DFT results

Formula  Space group  Case  Method  Remark  Formation energy with Fermi level in mid gap [eV]
InAsS4  I-4  F on S's site, in the growth that favours it most  r2SCAN+rVV10 with HSE06 band edges  -  1.23
MgGeTeO6  P-31c  point defect Al_Mg, Δμ from equilibrium with the host's decomposition products  r2SCAN with HSE06 band edges  further charges may be stable  1.38
HgCuAgSiSe4  I-4  point defect Hg_Ag, Δμ at the growth limit of lowest defect ΔH_f  r2SCAN with HSE06 band edges  further charges may be stable  -0.07
double perovskite NbTmBa2O6  -  point defect V_Ba, Δμ at the growth limit of lowest defect ΔH_f  r2SCAN with HSE06 band edges  further charges may be stable  0.58
Sb2S3O12  P2_1/c  point defect H_i, Δμ at the growth limit of lowest defect ΔH_f  r2SCAN with HSE06 band edges  further charges may be stable  0.77
ZnCd2Se3  Imm2  point defect Li_Zn, Δμ at the growth limit of lowest defect ΔH_f  r2SCAN+rVV10 with HSE06 band edges  further charges may be stable  0.27
Ga4SiO8  C2/m  point defect F_O, 4i, frac. coords. 0.15 0 0.21, growth conditions minimizing the defect's E_form  r2SCAN with HSE06 band edges  -  -0.39
Mg4ZrN4  P-1  N vacancy, site 2i at 0.02 0.32 0.88, in the growth that favours it most  r2SCAN with HSE06 band edges  further charges may be stable  0.08